DFT results

[vdW-DF-C09] NaO₃ (P2₁): unit cell volume (Z = 2) = 104.8 Å³